{"formula": "C₈H₁₄CaCl₂N₆O₄", "sg": "No. 2", "xc": "r²SCAN+rVV10", "effective mass of holes at an angle of 19° to [1−11] [m₀]": 26, "effective mass of holes at an angle of 23° to [1−1−1] [m₀]": 44}
{"formula": "Bi2Cu2ZrO4S2", "sg": "I4/mmm", "xc": "r2SCAN", "in-plane (ab) hole effective mass [m₀]": 0.87, "hole effective mass along [001] [m₀]": 1.7}
{"formula": "Cs₂HgSn₃S₈", "sg": "No. 19", "xc": "r²SCAN+rVV10", "m*h,b [m₀]": 5.3, "hole effective mass along [001] [m₀]": 6.6, "effective mass of holes in the a direction [m₀]": 8.7}
{"formula": "La₂OS₂", "sg": "No. 72", "xc": "r2SCAN", "hole effective mass along [001] [m₀]": 0.68, "effective mass of holes in the a direction [m₀]": 0.89, "m*h,b [m₀]": 3.5}